r²SCAN+rVV10 gives the (211) face of TlMoO$_3$ in Pm-3m a surface energy γ of 0.92 J m⁻².

DFT-PBEsol gives the (201) surface of Mo(N3)2N in P4mm a surface energy γ of 0.27 J m⁻².

r²SCAN+rVV10 predicts that the (33-1) surface of Mg2CdSe3 in Cc has a surface energy γ of 0.58 J m⁻².

DFT-r2SCAN predicts that the (100) face of half-Heusler ZrPtPb has a surface energy γ of 1.65 J m⁻².

r²SCAN+rVV10 predicts that the (0001) face of Sr$_3$As$_4$O$_{12}$I$_2$ in P-3 has a surface energy γ of 0.08 J m⁻².

DFT-r2SCAN gives the (01-12) face of Pr$_2$Ir$_3$Al in R-3m a surface energy γ of 1.48 J m⁻².

r²SCAN+rVV10 predicts that the (301) face of PbSbTeSeI in Pnma has a surface energy γ of 0.24 J m⁻².

DFT-r2SCAN gives the (211) face of HoIn$_3$ in Pm-3m a surface energy γ of 0.85 J m⁻².